Computed values

According to DFT-r2SCAN, Y$_3$Ga$_3$AlGe$_2$ (No. 189) has a distance to the convex hull of 120 meV/atom, a cohesive energy of the solid of 4.21 eV atom⁻¹, a N(E$_F$) of 0.36 per eV per atom, a band value of the electronic specific heat coefficient of 7.65 mJ/(mol K²) and a density ρ of 5.89 g/cc. At the DFT-r2SCAN level, MnFe$_5$Rh$_6$ (No. 65) shows a distance to the convex hull of 0.0 meV/atom, a cohesive energy of the solid of 5.22 eV atom⁻¹, a N(E$_F$) of 0.56 per eV per atom, a band value of the electronic specific heat coefficient of 16.0 mJ/(mol K²) and a density ρ of 9.71 g/cc. According to DFT-r2SCAN, Ba$_2$Sr$_5$Zn (No. 55) has a distance to the convex hull of 25 meV/atom, a cohesive energy of the solid of 1.85 eV atom⁻¹, a N(E$_F$) of 0.73 per eV per atom, a band value of the electronic specific heat coefficient of 13.68 mJ/(mol K²) and a density ρ of 3.13 g/cc. According to DFT-r2SCAN, Sc$_3$Co$_2$Ge$_4$ (No. 12) has a distance to the convex hull of 0.0 meV/atom, a cohesive energy of the solid of 4.78 eV atom⁻¹, a N(E$_F$) of 0.53 per eV per atom, a band value of the electronic specific heat coefficient of 11.25 mJ/(mol K²) and a density ρ of 6.09 g/cc. At the r2SCAN+rVV10 level, Tl$_2$MnV$_2$Te$_6$ (No. 12) shows a distance to the convex hull of 63 meV/atom, a cohesive energy of the solid of 3.44 eV atom⁻¹, a N(E$_F$) of 0.39 per eV per atom, a band value of the electronic specific heat coefficient of 10.2 mJ/(mol K²), a density ρ of 6.79 g/cc and a heat of formation with spin-orbit effects included of -0.414 eV atom⁻¹. At the DFT-r2SCAN level, Mg$_3$PdPt$_2$Ga$_3$ (No. 189) shows a distance to the convex hull of 34 meV/atom, a cohesive energy of the solid of 3.92 eV atom⁻¹, a N(E$_F$) of 0.31 per eV per atom, a band value of the electronic specific heat coefficient of 6.57 mJ/(mol K²), a density ρ of 8.80 g/cc and a heat of formation with spin-orbit effects included of -0.670 eV atom⁻¹. According to DFT-r2SCAN, SrMg$_7$Zn$_5$ (No. 44) has a distance to the convex hull of 10 meV/atom, a cohesive energy of the solid of 1.75 eV atom⁻¹, a N(E$_F$) of 0.30 per eV per atom, a band value of the electronic specific heat coefficient of 9.4 mJ/(mol K²) and a density ρ of 3.75 g/cc. According to r2SCAN+rVV10, Ba2IrAuN (P4/mmm) has a distance to the convex hull of 0.0 meV/atom, a cohesive energy of the solid of 4.90 eV atom⁻¹, a N(E$_F$) of 0.37 per eV per atom, a band value of the electronic specific heat coefficient of 4.30 mJ/(mol K²), a density ρ of 9.14 g/cc and a heat of formation with spin-orbit effects included of -0.750 eV atom⁻¹. At the DFT-r2SCAN level, La$_2$NiSn$_4$ (No. 38) shows a distance to the convex hull of 0.0 meV/atom, a cohesive energy of the solid of 4.37 eV atom⁻¹, a N(E$_F$) of 0.43 per eV per atom, a band value of the electronic specific heat coefficient of 7.07 mJ/(mol K²), a density ρ of 7.30 g/cc and a heat of formation with spin-orbit effects included of -0.717 eV atom⁻¹. At the DFT-r2SCAN level, BaSrCa2Pt (P4/mmm) shows a distance to the convex hull of 67 meV/atom, a cohesive energy of the solid of 3.18 eV atom⁻¹, a N(E$_F$) of 0.63 per eV per atom, a band value of the electronic specific heat coefficient of 7.45 mJ/(mol K²), a density ρ of 4.01 g/cc and a heat of formation with spin-orbit effects included of -0.421 eV atom⁻¹. According to DFT-r2SCAN, ScFeRh4Ga2 (P4/mmm) has a distance to the convex hull of 0.0 meV/atom, a cohesive energy of the solid of 5.31 eV atom⁻¹, a N(E$_F$) of 0.20 per eV per atom, a band value of the electronic specific heat coefficient of 3.84 mJ/(mol K²) and a density ρ of 9.62 g/cc. According to DFT-r2SCAN, Ti$_5$NbFe$_6$ (No. 71) has a distance to the convex hull of 39 meV/atom, a cohesive energy of the solid of 4.99 eV atom⁻¹, a N(E$_F$) of 0.57 per eV per atom, a band value of the electronic specific heat coefficient of 16.1 mJ/(mol K²) and a density ρ of 6.73 g/cc. According to DFT-r2SCAN, Hf4PdAg (P4/mmm) has a distance to the convex hull of 2 meV/atom, a cohesive energy of the solid of 5.71 eV atom⁻¹, a N(E$_F$) of 0.60 per eV per atom, a band value of the electronic specific heat coefficient of 8.46 mJ/(mol K²), a density ρ of 12.93 g/cc and a heat of formation with spin-orbit effects included of -0.308 eV atom⁻¹. At the DFT-r2SCAN level, HfZrCoNi (No. 216) shows a distance to the convex hull of 100 meV/atom, a cohesive energy of the solid of 5.69 eV atom⁻¹, a N(E$_F$) of 0.77 per eV per atom, a band value of the electronic specific heat coefficient of 7.28 mJ/(mol K²), a density ρ of 9.97 g/cc and a heat of formation with spin-orbit effects included of -0.340 eV atom⁻¹. According to DFT-r2SCAN, ScTa$_5$C$_6$ (No. 12) has a distance to the convex hull of 0.0 meV/atom, a cohesive energy of the solid of 8.24 eV atom⁻¹, a N(E$_F$) of 0.26 per eV per atom, a band value of the electronic specific heat coefficient of 7.2 mJ/(mol K²), a density ρ of 12.6 g/cc and a heat of formation with spin-orbit effects included of -0.777 eV atom⁻¹. At the DFT-r2SCAN level, Ca3PdCu8 (R3m) shows a distance to the convex hull of 89 meV/atom, a cohesive energy of the solid of 3.59 eV atom⁻¹, a N(E$_F$) of 0.40 per eV per atom, a band value of the electronic specific heat coefficient of 11.3 mJ/(mol K²) and a density ρ of 6.48 g/cc. At the DFT-r2SCAN level, Ta3W (P2/m) shows a distance to the convex hull of 28 meV/atom, a cohesive energy of the solid of 7.99 eV atom⁻¹, a N(E$_F$) of 0.95 per eV per atom, a band value of the electronic specific heat coefficient of 9.00 mJ/(mol K²), a density ρ of 17.33 g/cc and a heat of formation with spin-orbit effects included of -0.034 eV atom⁻¹. According to DFT-r2SCAN, Ba$_4$ZnSi$_3$ (No. 25) has a distance to the convex hull of 50 meV/atom, a cohesive energy of the solid of 3.38 eV atom⁻¹, a N(E$_F$) of 0.28 per eV per atom, a band value of the electronic specific heat coefficient of 5.20 mJ/(mol K²) and a density ρ of 4.40 g/cc. At the DFT-r2SCAN level, ordered Zr$_{0.5}$Ti$_{1.5}$Co (No. 63) shows a distance to the convex hull of 100 meV/atom, a cohesive energy of the solid of 5.04 eV atom⁻¹, a N(E$_F$) of 0.84 per eV per atom, a band value of the electronic specific heat coefficient of 5.94 mJ/(mol K²) and a density ρ of 6.24 g/cc. According to DFT-r2SCAN, Hf$_5$Sb (No. 12) has a distance to the convex hull of 75 meV/atom, a cohesive energy of the solid of 5.94 eV atom⁻¹, a N(E$_F$) of 0.75 per eV per atom, a band value of the electronic specific heat coefficient of 10.56 mJ/(mol K²), a density ρ of 12.79 g/cc and a heat of formation with spin-orbit effects included of -0.218 eV atom⁻¹. According to r2SCAN+rVV10, CaMnBi$_2$ (No. 129) has a distance to the convex hull of 0.0 meV/atom, a cohesive energy of the solid of 3.21 eV atom⁻¹, a N(E$_F$) of 0.23 per eV per atom, a band value of the electronic specific heat coefficient of 2.16 mJ/(mol K²), a density ρ of 7.71 g/cc and a heat of formation with spin-orbit effects included of -0.497 eV atom⁻¹. Measurements on it find a Sommerfeld coefficient of 6.8 mJ/(mol K²) (relaxation calorimetry). According to DFT-r2SCAN, Pd$_6$Au$_2$Zn (No. 12) has a distance to the convex hull of 5 meV/atom, a cohesive energy of the solid of 3.86 eV atom⁻¹, a N(E$_F$) of 0.76 per eV per atom, a band value of the electronic specific heat coefficient of 16.02 mJ/(mol K²), a density ρ of 13.23 g/cc and a heat of formation with spin-orbit effects included of -0.210 eV atom⁻¹. At the DFT-r2SCAN level, Ni$_4$Au$_2$Ge$_7$ (No. 12) shows a distance to the convex hull of 32 meV/atom, a cohesive energy of the solid of 4.18 eV atom⁻¹, a N(E$_F$) of 0.29 per eV per atom, a band value of the electronic specific heat coefficient of 8.7 mJ/(mol K²), a density ρ of 9.31 g/cc and a heat of formation with spin-orbit effects included of -0.132 eV atom⁻¹. At the DFT-r2SCAN level, Y$_7$Ir$_3$ (No. 186) shows a distance to the convex hull of 27 meV/atom, a cohesive energy of the solid of 5.71 eV atom⁻¹, a N(E$_F$) of 0.58 per eV per atom, a band value of the electronic specific heat coefficient of 13.7 mJ/(mol K²), a density ρ of 7.63 g/cc and a heat of formation with spin-orbit effects included of -0.670 eV atom⁻¹.